Simulation summary

Calculations on Zn3BeSe4 in I-42m, tetragonal with DFT-r2SCAN yield a phonon cutoff frequency of 487 cm-1, a maximum longitudinal phonon frequency at the Gamma point of 487 cm-1, a ⟨ωph⟩ of 193 cm-1, a Debye temperature from the mean lattice vibrational frequency of 371 K, a widest phononic band gap of 201 cm-1 and a phonon zero-point energy EZP of 36.0 meV per atom. Calculations on ordered Hg0.5Zn0.5S in Pmc2_1, orthorhombic (calculated at 300 K) with DFT-r2SCAN yield a lattice thermal conductivity (κl) along [100] of 2.7 W/m-K, a κL,b of 1.0 W/m-K and a lattice thermal conductivity along the c axis of 1.5 W/m-K.